DFT-PBEsol gives TiN in P-62m a unit-cell volume (6 atoms) of 61.60 Å³.
PET-OMat-S (machine-learned potential) gives TaPd9Ga2 in P4/mmm a cell volume (12 atoms) of 183.3 Å³ and a volume per atom of 15.28 Å³.
DFT-r2SCAN gives BaGe2 in P6/mmm a cell volume (3 atoms) of 85.05 Å³.
r2SCAN+rVV10 gives MgCd2Sb2 in P-3m1 a unit cell volume of 131.5 Å³ and a number of formula units Z of 1.